With r²SCAN, we obtain for meisserite (Na5UO2(HSO4)(SO4)3·H2O) a hull distance of 0.0 meV/atom, a cohesive energy (E_coh) of 4.53 eV/atom, a theoretical density of 3.31 g cm⁻³ and an E_form (SOC) of -1.919 eV/atom.

With SCAN, we obtain for GaSeI in #11 a hole conductivity effective mass (directional harmonic mean) of 1.015 m_e.

Calculations on RuAl5 in #140 with SevenNet-l3i5 (machine-learned potential) yield a formation enthalpy of -0.41 eV/atom.

With HSE06, we obtain for ZnCrF6 in #148 (ε_[0001] = +2.4%, uniaxial) a min. optical phonon freq. at Γ (imag. as negative) of 94.21 cm^-1.

With r2SCAN+rVV10, we obtain for C4H4Li2O6 (lithium tartrate) in #9 (300 K) a 90% thermal conductivity accumulation frequency at 100 nm grain size of 149 cm^-1.

Calculations on In4GaP5 in #160 with PET-MAD-S 1.6 (machine-learned potential) yield a min. optical phonon freq. at Γ (imag. as negative) of 40.05 cm^-1, a κl,avg (300 K) of 35.01 W/m-K, a lattice thermal conductivity perpendicular to the c axis at 300 K of 37.92 W/m-K and an average κL at 300 K (isotopically pure) of 35.34 W/m-K.

With HSE06, we obtain for Nb2WVO8 in Cmmm (remark: not the ground state) a maximum site-projected spin moment of 1.552 μ_B.

Calculations on SiO2-GeO2-Na2O glass (molar ratio 62.6:25.7:11.7) with r²SCAN (remark: a learned potential made the glass) yield an εs of 5.152.

With r²SCAN, we obtain for the 99Ru nuclear gamma resonance (NGR) spectrum of La2RuCu3Ga4 in #115 a δ(Ru) relative to metallic Ru of -0.31 mm/s, a Ru quadrupole coupling constant of 0.01 mm/s, a ruthenium electric field gradient (Vzz) of 0.087 ×10²¹ V/m² and an EFG asymmetry (Ru) of 0.00.

With PBEsol, we obtain for SrLaCoH6 in #216 a density of states within about 0.4 eV of the Fermi energy of 0.333 states/eV per atom and a spin polarization near EF of 11.68 %.

Calculations on Ta4Au in #69 (-1% isotropic strain within the (010) plane) with PET-OMAD-S (machine-learned potential) yield a min. optical phonon freq. at Γ (imag. as negative) of 33.09 cm^-1.

Calculations on NaLiPu2Se4 in #63 with r2SCAN+rVV10 yield a magnitude of CQ(Li) of 0.048 MHz and a max. NQR freq. (Li) of 0.026 MHz.

Calculations on CdZnSe2 in #156 with r2SCAN+rVV10 yield a Cd root mean square displacement (1D RMSD) at 298 K of 0.142 Å, a Zn root mean square displacement (1D RMSD) at 298 K of 0.125 Å and a Se root mean square displacement (1D RMSD) at 298 K of 0.116 Å.

With r2SCAN + SOC, we obtain for Ag2HgSiTe3Se in #8 (remark: The undoped crystal's own electrons and holes change the coefficient by 10 μV/K or more up to 10¹⁸ per cm³ at 600 K and up to 10¹⁹ at 900 K, and the second set's often at heavier doping and lower temperature too. Those values, of which some even have their sign reversed, hang on the gap, and on giving electrons and holes the same relaxation time. r2SCAN usually makes a gap too narrow. HSE06 gives these bands a gap of 0.83 eV) an undoped Seebeck coefficient at 300 K of -226 μV/K, an undoped Seebeck coefficient at 600 K of -191 μV/K and an undoped Seebeck coefficient at 900 K of -174 μV/K.

With r²SCAN, we obtain for Pd3Cu3Au2 in #65 (+2% isotropic strain within the (001) plane) a unit-cell edge length a of 7.607 Å, a unit cell dimension b of 8.000 Å, a unit cell dimension c of 3.822 Å, a theoretical density of 12.91 g cm⁻³, an avg. NN distance rNN of 2.666 Å and a shortest center-to-vertex distance in the Cu coordination polyhedron of 2.603 Å.

Calculations on NbPd2 in #71 with SCAN yield a formation enthalpy of -0.47 eV/atom.

Calculations on Y2RuCu in #225 with r²SCAN yield a formation enthalpy of -0.31 eV/atom.

Calculations on ZnGa2GeAs4 in #82 with r2SCAN+rVV10 yield a cell volume per atom of 22.4 A^3/atom.

Calculations on SnSe2 in P21/c with r2SCAN+D3(BJ) yield a closest interatomic contact involving tin of 2.536 Å.

Calculations on Hf2ZnN in #194 with r²SCAN yield a DOS(EF) of 0.37 per eV per atom.

Calculations on cubic antiperovskite Sr3SbN with HSE06 + SOC yield an undoped Seebeck coefficient at 600 K of -84 μV/K and an undoped Seebeck coefficient at 900 K of -85 μV/K.

Calculations on FrPaAs2 in #166 with r2SCAN+rVV10 shifted to the HSE06 gap yield a refractive index n (λ → ∞) of 3.06, an electronic part of the relative permittivity (εel) of 9.39, a refractive index at a wavelength of 589 nm of 4.99, an optical birefringence (λ → ∞) of 0.534, a Δn at 589 nm of 2.243 and a threshold energy for direct absorption of 1 per micrometer of 1.88 eV.

Calculations on Cu3In4 in Cmmm (on the lattice of Rh3In4) with WC yield a density of states within about 0.2 eV of the Fermi energy of 0.333 states/eV per atom.

With r²SCAN, we obtain for PbYCuO3 in Cmcm a hull distance of 66 meV/atom, a cohesive energy (E_coh) of 5.32 eV/atom, a theoretical density of 6.98 g cm⁻³ and an E_form (SOC) of -2.048 eV/atom.

Calculations on Zr3Fe8Ge in #160 with r²SCAN yield a volume dependence of the magnetic moment, ∂ln m/∂ln V of 1.00 and a bulk modulus −V(∂P/∂V) of 145 GPa.

Calculations on SrCr2F6 in #12 (300 K) with r2SCAN+U yield a median mean free path of heat-carrying phonons of 4.3 nm, a median group velocity of heat-carrying phonons of 2.3 km/s and a τ_median of heat-conducting phonons of 1.9 ps.

Calculations on YSc2O4 in #63 with r²SCAN yield a nearest-neighbour bond length d(Sc–O) of 2.08 Å and a nearest-neighbour bond length d(Y–O) of 2.27 Å.

With r²SCAN, we obtain for crystalline Mo3NbN4 on amorphous ZrO2 with 2 O/nm² between them (remark: a learned potential made the glass) a vacuum work function of the electrode cleaved from the insulator of 4.789 eV and a work of adhesion Wad for rigid separation of 3.345 J m-2.

Calculations on Ti2WRh in #123 with r²SCAN yield a bulk modulus B0 of 207 GPa.

With HSE06, we obtain for CsMn5S8 in #1 a calculated energy gap of 0.99 eV.

With r2SCAN+rVV10, we obtain for ZnFeAl2Te6 in #3 a theoretical density of 5.43 g cm⁻³, an energy above the convex hull of competing phases of 52 meV/atom, a cohesive energy (E_coh) of 3.28 eV/atom and a total DOS at the Fermi energy of 0.16 per eV per atom.

With r²SCAN, we obtain for Sc2ZrO in #65 a calculated energy gap of 0.00 eV.